{"formula": "(10-11) PtAg2 surface", "sg": "P-3m1", "case": "4.6 Å film", "xc": "DFT-HSE06", "calculated bandgap [eV]": 0.00}
{"formula": "Th2CdZnAs2N2", "sg": "R3m", "xc": "r²SCAN+rVV10", "calculated bandgap [eV]": 0.79}
{"formula": "LiSrP3O9", "sg": "P-1", "xc": "DFT-r2SCAN", "calculated bandgap [eV]": 6.47}
{"formula": "Cs2SrTaO3F3", "sg": "R3m", "xc": "DFT-HSE06", "calculated bandgap [eV]": 6.56}